formula & method & remark & vibrational entropy S$_{vib}$ at 300 K [k_B per atom] & E$_{ZPE}$ [meV atom⁻¹] \\
\hline
amorphous Ge$_{0.35}$As$_{0.3}$S$_{0.35}$ & r2SCAN+rVV10 & a learned potential made the glass & 4.02 & 35.3 \\
amorphous Al$_{0.64}$Zn$_{0.36}$O$_{1.32}$ & r2SCAN+rVV10 & a learned potential made the glass & 2.01 & 80.8 \\